formula & space group & functional & remark & result \\
\hline
GaHf4C2 & #63 & DFT (r2SCAN) & - & unit cell volume (Z = 4) 440.2 Å³ \\
GaMnSe2Br & #10 & DFT-PBEsol & not the ground state & unit cell volume (Z = 1) 118.0 Å³; volume per atom 23.61 Å³ \\
ZrNBr & #166 & r2SCAN+rVV10 & - & unit cell volume (hexagonal axes, 18 atoms) 337.3 Å³ \\
Sn2ZnCa3 & #62 & DFT (r2SCAN) & - & conventional cell volume 697.7 Å³; number of atoms in the cell 24 \\
SiO2 & #40 & SOGGA & - & conventional cell volume 370.5 Å³; number of formula units Z 8 \\
ZrRb3F7 & #127 & DFT (r2SCAN) & - & cell volume 416.0 Å³; number of atoms in the cell 22 \\
Ga & #166 & PET-OMAD-S (machine-learned potential) & - & conventional cell volume (hexagonal axes) 770.4 Å³; number of atoms in the cell 36; volume per atom 21.40 Å³ \\
AlGaSc3N5 & #160 & DFT-PBEsol & - & cell volume V (hexagonal axes) 385.9 Å³; number of formula units Z 3 \\
Nb4Sn2C3 & P-3m1 & DFT (r2SCAN) & - & unit-cell volume (9 atoms) 142.6 Å³ \\
GaAl3P2As2 & #6 & GFN1-xTB (tight binding) & - & unit cell volume 174.3 Å³; number of formula units Z 1 \\
alpha-Fe2O3 & #167 & r2SCAN+U & - & cell volume (hexagonal axes, Z = 6) 304.2 Å³ \\
KCuIn & F-43m & SevenNet-0 (machine-learned potential) & - & unit cell volume (12 atoms) 356.1 Å³; volume per atom 29.68 Å³ \\
RhSr2Ge & #129 & DFT (r2SCAN) & - & unit cell volume (8 atoms) 260.9 Å³; volume per atom 32.61 Å³ \\
Zr8Si3Ge & #89 & DFT-PBEsol & - & cell volume 228.0 Å³; number of atoms in the cell 12; volume per atom 19.00 Å³ \\
RhCuAl2 & P4/mmm & DFT (r2SCAN) & - & volume of the conventional unit cell (Z = 1) 52.41 Å³ \\
Ga3InAsSb3 & #38 & DFT (LDA) & - & volume of the unit cell (16 atoms) 440.8 Å³; volume per atom 27.55 Å³ \\
ZrSrTe3 & #62 & r2SCAN+rVV10 & - & volume of the unit cell 638.2 Å³; number of atoms in the cell 20 \\
Pb3S2Br2 & C2/m & MS1 & - & unit-cell volume 470.4 Å³; number of atoms in the cell 14; volume per atom 33.60 Å³ \\
TiZr3Sb2As2 & #156 & DFT (r2SCAN) & - & cell volume 172.6 Å³; number of formula units Z 1 \\
Mg2ScAg & P4mm & DFT-PBEsol & - & unit cell volume 81.69 Å³; number of atoms in the cell 4; volume per atom 20.42 Å³ \\
GaIn2Ag4Ca & #166 & DFT (r2SCAN) & - & cell volume V (hexagonal axes) 502.8 Å³; number of formula units Z 3 \\
Ba2Cd2As3 & C2/m & r2SCAN+rVV10 & - & unit cell volume (28 atoms) 801.9 Å³ \\
2H-AlCuO2 & #194 & PET-OMat-S (machine-learned potential) & - & unit cell volume 81.59 Å³; number of atoms in the cell 8 \\
TiRu2Si & #225 & r2SCAN+rVV10 & - & cell volume 210.4 Å³; number of formula units Z 4 \\
CuW & #129 & DFT-PBEsol & - & unit cell volume (Z = 2) 55.46 Å³; volume per atom 13.87 Å³ \\
Sr3MgNb2O9 & P-3m1 & MACE-MPA-0+D3(BJ) (machine-learned potential) & - & unit cell volume (Z = 1) 195.8 Å³ \\
B2 YMg & Pm-3m & DFT (r2SCAN) & - & conventional cell volume 55.52 Å³; number of formula units Z 1; volume per atom 27.76 Å³ \\
InYS3 & #36 & r2SCAN+D3(BJ) & - & unit cell volume (Z = 4) 515.5 Å³ \\
Ti4Cu5Ag & Cmmm & DFT (r2SCAN) & - & unit-cell volume (Z = 2) 285.9 Å³; volume per atom 14.29 Å³ \\
hexagonal graphite (C) & - & DFT (LDA) & - & cell volume (4 atoms) 34.59 Å³ \\
AlInPSb & #160 & DFT (r2SCAN) & - & conventional cell volume (hexagonal axes) 659.7 Å³; number of formula units Z 6 \\
hcp Co & - & MACE-MPA-0 (machine-learned potential) & - & unit cell volume 21.73 Å³; number of atoms in the cell 2 \\